DFT results

| compound | symmetry | system | functional | calculated electronic band gap [eV] |
|---|---|---|---|---|
| HfReSi | P-62m | on the lattice of TaReSi | PBEsol | 0.00 |
| hexagonal Bi2Ga | P6/mmm | - | r2SCAN+rVV10 | 0.00 |